First-principles data

glassy Si0.52Al0.48O1.56N0.14
functional: r²SCAN
remark: a learned potential made the glass
low-frequency dielectric constant: 6.353